holmium copper germanide HoCu2Ge2 (space group I4/mmm, tetragonal); r²SCAN; real part of the dielectric function at 633 nm: -1.8; imaginary dielectric function ε_2(633 nm): 16
zircon-type lanthanum vanadate, substitutional chlorine impurity at the oxygen site; HSE; (1+/0) defect level above the top of the valence band: 2.81 eV; donor ionization energy (1+/0): 1.77 eV
Ba-Ag-Al compound Ba2Ag2Al (space group Immm, orthorhombic); PET-OMAD-S (machine-learned potential); B_0: 27 GPa
calcium ruthenium iridium silicide Ca2RuIr3Si4 (space group P-4m2, tetragonal); r²SCAN; occupation n_4d per Ru atom: 7.7; occupied Ru 4d band centre relative to E_F: -2.38 eV; occupation n_5d per Ir atom: 8.3; occupied Ir 5d band centre relative to E_F: -3.36 eV; occupation n_3p per Si atom: 2.9; occupied Si 3p band centre relative to E_F: -4.11 eV
MnCsBr2Cl (space group P4/mmm, tetragonal); HSE; largest unsigned sphere-projected magnetic moment among manganese sites: 4.47 μ_B
V2CaO2F8 (space group C2/m, monoclinic), holes in the valence band; HSE06+SOC; Seebeck coefficient at 600 K and a carrier concentration of 1e+18 cm⁻³: 817 μV/K; Seebeck coefficient at 600 K and a carrier concentration of 1e+19 cm⁻³: 619 μV/K; Seebeck coefficient at 600 K and a carrier concentration of 1e+20 cm⁻³: 421 μV/K; Seebeck coefficient at 600 K and a carrier concentration of 1e+21 cm⁻³: 224 μV/K
1T-silicon ditelluride; r²SCAN+rVV10; wavelength at the reflectance minimum: 520 nm; reflectance R(λ_dip): 30 %
Ca-Ni-Zn-Al compound CaNi3ZnAl (space group P2/m, monoclinic); r²SCAN; Drude plasma energy ħΩ_p: 4.46 eV; v_F,rms: 4.61 ×10⁵ m/s; ρ·λ: 12.3 ×10⁻¹⁶ Ω m²; lowest plasma frequency ω_p: 3.52 eV; largest principal plasma frequency: 5.47 eV; resistivity–mean free path product along the best axis: 8.80 ×10⁻¹⁶ Ω m²
CsLaSe2 (space group R-3m); HSE03; calculated smallest direct gap: 3.080 eV
Al2CaSiO6 (space group Cc, monoclinic); r²SCAN; square root of the a-axis mean-square displacement of Ca at 298 K: 0.083 Å; root mean square displacement (RMSD) of Ca along the crystallographic b axis at 298 K: 0.066 Å; Ca c-axis RMS displacement at 298 K: 0.072 Å; square root of the a-axis mean-square displacement of Al at 298 K: 0.061 Å; root mean square displacement (RMSD) of Al along the crystallographic b axis at 298 K: 0.062 Å; Al c-axis RMS displacement at 298 K: 0.061 Å
TiNiSi-type AlPdDy; r²SCAN; Dy 5d partial density of states at the Fermi level per eV per Dy atom: 0.54; Pd 4d partial density of states at the Fermi level per eV per Pd atom: 0.12; Al 3p partial density of states at the Fermi level per eV per Al atom: 0.40
gold scandium selenide AuSc6Se5 (space group C2/m, monoclinic); r²SCAN; L* (CIELAB colour): 71; a* coordinate in CIELAB color space: 2; yellowness (b*): 11; chroma (C*_ab): 12
iridium silicide Ir9Si5 (space group P-3m1, trigonal); r²SCAN; bulk resistivity at room temperature: 14.2 micro-ohm cm
barium strontium arsenide BaSrAs2 (space group P-62m, hexagonal); r²SCAN+rVV10; average electron effective mass: 0.22 m_0
sodium indium uranium selenide Na3InU3Se8 (space group R-3m, rhombohedral); r²SCAN+rVV10; net magnetization: 0.53 Bohr magnetons per atom
Ba-In-Sn compound Ba2InSn7 (space group P-4m2, tetragonal); r²SCAN; Ba 5d partial density of states at the Fermi level per eV per Ba atom: 0.34; In 5s partial density of states at the Fermi level per eV per In atom: 0.093; In 5p partial density of states at the Fermi level per eV per In atom: 0.36; Sn 5s partial density of states at the Fermi level per eV per Sn atom: 0.10; Sn 5p partial density of states at the Fermi level per eV per Sn atom: 0.29